First-principles data

We ran r2SCAN on trigonal Zn2Pt2LaSr [No. 164] and found that its imaginary part of the dielectric constant due to interband transitions at 3 eV is 9.2 and its imaginary part of the dielectric constant due to interband transitions at 5 eV is 4.2.

We ran r2SCAN on tetragonal Zn2NiCo [No. 123] and found that its paramagnetic Curie temperature θp is -476 K.

We ran r2SCAN+rVV10 on monoclinic Ba5Sb8S17 [No. 15] and found that its E_hull is 30 meV/atom, its energy of cohesion is 3.95 eV per atom, its volumetric mass density is 4.43 g/cm^3 and its DFT+SOC formation energy is -1.081 eV per atom.

We ran r2SCAN+rVV10 on the 237Np Mössbauer spectrum of NpHICl [R3m] and found that its Np isomer shift δ (vs. NpAl2) is 29 mm/s.